DFT results

At the DFT-r2SCAN level, La5Co2Al2 (#55) shows a minimum La–Co interatomic distance of 2.38 Å, a minimum Co–Al interatomic distance of 2.60 Å and a nearest-neighbour spacing d(La–La) of 3.06 Å.
At the DFT-r2SCAN level, Mg2Au2Zn (#71) shows a minimum Au–Zn interatomic distance of 2.57 Å and a minimum Mg–Au interatomic distance of 2.81 Å.
At the DFT-r2SCAN level, Hf5TiRu4 (#123) shows a minimum Hf–Ru interatomic distance of 2.80 Å and a minimum Hf–Ti interatomic distance of 2.95 Å.
At the DFT-r2SCAN level, IrPdB (#11) shows a minimum Pd–B interatomic distance of 2.12 Å and a minimum Ir–B interatomic distance of 2.13 Å.